With r2SCAN+rVV10, we obtain for RbBe$_2$ScCl$_8$ [R$\bar{3}$] a 4p orbital population per Rb atom (occupied states) of 6.0, a VBM-referenced center of mass of the occupied Rb 4p partial DOS of -8.58 eV, a 3d orbital population per Sc atom (occupied states) of 1.4, a 3p orbital population per Cl atom (occupied states) of 5.4 and a VBM-referenced center of mass of the occupied Cl 3p partial DOS of -2.02 eV.

With DFT-HSE06, we obtain for Fe$_2$Mn [C2/m] (uniaxial strain ε = +3% along [010]) a magnetic moment of 0.00 μB per atom.

With GW (G0W0 from r2SCAN), we obtain for Ge2Bi2S5 [Cm] a calculated E$_g$ (direct) of 1.056 eV.

With DFT-PBEsol, we obtain for a vanadium-for-Si substitution in lanthanum monosilicate [P2$_1$/c] (site fraction 1/4) a substitution energy of 2.04 eV.

With r2SCAN+U, we obtain for PbCo(SeO3)2 [Pna21] a lead electric field gradient (V$_{zz}$) of 6.49 ×10²¹ V/m², a Pb quadrupolar asymmetry parameter η$_Q$ of 0.46, a cobalt electric field gradient (V$_{zz}$) of 8.32 ×10²¹ V/m², a Co quadrupolar asymmetry parameter η$_Q$ of 0.87, a modulus of the cobalt nuclear quadrupole coupling e²Qq/h of 84.5 MHz and a max. NQR freq. (Co) of 16.6 MHz.

Calculations on the (112) Ba$_2$MgGa$_3$Al$_4$ surface [P$\bar{4}$m2] (terminated by GaAl over Ba$_2$MgGaAl$_2$) with DFT-r2SCAN yield a surface formation energy of 0.76 J/m2.

Calculations on the Fm$\bar{3}$m NdS(100)/P$\bar{4}$m2 HgCdTe$_2$(001) [zincblende (100)] interface with r2SCAN+rVV10 yield a minimum interfacial distance of 3.10 Å and an interface dipole barrier of -1.88 eV.

Calculations on Y$_8$PtZn$_2$ [C2/m] with DFT-r2SCAN yield a maximum ρλ over the transport axes of 34.8 ×10⁻¹⁶ Ω m² and a charge-current spin polarization P$_j$ of 10 %.